Computed values

Within r²SCAN, InAlP2 (P-4m2) is found to have a mass-specific heat capacity at room temperature of 0.425 kJ/(kg K).

Within r²SCAN, Ba5Ta4O15 (P-3m1, No. 164) is found to have a mass-specific heat capacity at room temperature of 0.299 kJ/(kg K).